Simulation summary

According to DFT-r2SCAN, HfCa2Te4 (Cmmm) has a magnetic moment of 0.00 μB/formula unit.
At the DFT-r2SCAN level, MoAlB4 (Immm) shows a total spin moment per formula unit of 0.00 μB.
According to DFT-HSE06, GaCr2C (P6_3/mmc) (remark: in its own antiferromagnetic order) has a net moment per formula unit of 0.00 μB.
According to DFT-PBE, Cu5LuS4 (P2/c) has a total spin moment of 0.00 μB/formula unit.
At the DFT-r2SCAN level, Fe3Hf2Si (P6_3/mmc) shows a net magnetic moment of 4.43 μB/formula unit.
At the DFT-r2SCAN level, Ga2ZnGeN4 (Cmc2_1) shows a total magnetization per formula unit of 0.00 Bohr magnetons.
At the DFT-r2SCAN level, GdGa2Sb (P4/mmm) (remark: another spin order may be lower) shows a magnetic moment per formula unit of 7.06 μB.
According to DFT-PBEsol, AlSc3C4 (Immm) has a magnetic moment of 0.00 μB per formula unit.
According to DFT-r2SCAN, Co2Ni4B (I4/mmm) (remark: the magnetic order is undecided) has a total spin moment per formula unit of 5.05 μB.
At the DFT-PBE level, Ag2Pd5Fe3 (C2/m) (remark: another spin order may be lower) shows a total spin moment of 10.93 μB per formula unit.
At the DFT-PBE level, NiCrTe2 (Imm2) (remark: another spin order may be lower) shows a net magnetic moment of 3.06 μB/formula unit.
According to r2SCAN+rVV10, chalcopyrite-ordered GaInAs2 has a magnetic moment per formula unit of 0.00 μB.
At the DFT-r2SCAN level, LiBaCoH6 (Cm) shows a magnetic moment of 0.00 μB/formula unit.
At the DFT-r2SCAN level, Ba3MoO5 (I4/mcm) shows a net moment per formula unit of 0.00 μB.
At the DFT-r2SCAN level, Al3Ni2Sc3 (P-62m) shows a magnetic moment of 0.00 μB/formula unit.
At the DFT-r2SCAN level, Hg3Li2Cs2S5 (Cm) shows a total magnetic moment of 0.00 μB per formula unit.
At the DFT-r2SCAN level, MoNi7O16 (P-1) (remark: the magnetic order is undecided) shows a magnetic moment of 2.00 μB per formula unit.
According to DFT-r2SCAN, Sc8As4S3 (C2/m) has a total magnetization per formula unit of 0.00 Bohr magnetons.
At the PBE+U level, RbCoAsO4 (Pna21) (remark: another spin order may be lower) shows a net moment of 3.00 μB/formula unit.
At the rev-vdW-DF2 level, NbCrSe4 (Pmn2_1) (remark: another spin order may be lower) shows a total spin moment of 2.42 μB/formula unit.
At the DFT-r2SCAN level, V7Cr (I4/mmm) (remark: the magnetic order is undecided) shows a net moment of 0.00 μB/formula unit.
According to DFT-r2SCAN, EuRhSi3 (I4mm) has a total magnetic moment of 0.00 μB per formula unit.
According to DFT-r2SCAN, Sn2IrPr (Immm) (remark: 4f moments left out) has a total magnetization per formula unit of 0.00 Bohr magnetons.
At the DFT-r2SCAN level, Sr2YBiCu2O7 (Ima2) shows a total magnetic moment of 0.00 μB/formula unit.